First-principles data

r²SCAN run on Mg2NiTi5N8 (space group R-3m) finished: formation energy = -1.5 eV atom⁻¹
r²SCAN+rVV10 with HSE06 band edges run on InAlSb2 (space group P-4m2, No. 115), indium on the aluminum site (InAl), optimal growth conditions for forming the defect finished: energy of defect formation with the Fermi level at the gap centre = -0.03 eV
r²SCAN+rVV10 with HSE06 band edges run on MgCdSn2As4 (space group I-4), Sb on Sn's site, site 2d at 0 0.5 0.75 finished: ε(0/+1) − E_v = 0.83 eV, E_c − ε(0/+1) = 0.01 eV
DD-RSH-CAM with spin-orbit coupling run on antimonselite (Sb2Se3), geometry from r2SCAN plus rVV10 nonlocal correlation finished: calculated VBM–CBM gap = 1.3 eV; vs measured: band gap 1.2 eV (300 K)
PBEsol run on CsZn4P3 (space group P4/mmm, No. 123), +1.2% [001] uniaxial strain finished: E_strained − E_unstrained = 0.329 meV per atom, σ (uniaxial, tension positive) = 0.605 GPa
HSE06 run on K2IrBr4F2 (space group C2/m, No. 12) finished: calculated VBM–CBM gap = 1.5 eV
r²SCAN run on Zn4InPbSi2As8 (space group Amm2, No. 38), +2% [010] uniaxial strain finished: volume per atom = 24 Å³/atom
r²SCAN run on La3YO6 (space group Ia-3) finished: average linear CTE at 100 K = 3.1 10⁻⁶/K, average linear CTE at 200 K = 6.3 10⁻⁶/K, average linear CTE at 300 K = 7.5 10⁻⁶/K, average linear CTE at 400 K = 8.0 10⁻⁶/K, average linear CTE at 500 K = 8.3 10⁻⁶/K, average linear CTE at 700 K = 8.6 10⁻⁶/K
r²SCAN run on NbAgZn6 (space group P4/mmm, No. 123) finished: K_0 = 116 GPa
r²SCAN run on Ti2AgN (space group Cmcm, No. 63) finished: Fermi-level DOS projected onto Ti 3d orbitals (per eV per Ti atom) = 0.70, Fermi-level DOS projected onto Ag 4d orbitals (per eV per Ag atom) = 0.061, Fermi-level DOS projected onto N 2p orbitals (per eV per N atom) = 0.040
r²SCAN run on La3Mg (space group I4/mmm, No. 139) finished: colour parameter L* = 87, color coordinate a* = 0.00, CIELAB b* = 3, CIELAB chroma = 3
r²SCAN run on BaY2O4 (space group Pnma, No. 62) finished: elastic modulus c11 = 191 GPa, elastic modulus c12 = 70.6 GPa, elastic modulus c13 = 79.4 GPa, elastic modulus c22 = 262 GPa, elastic modulus c23 = 86.1 GPa, elastic modulus c33 = 205 GPa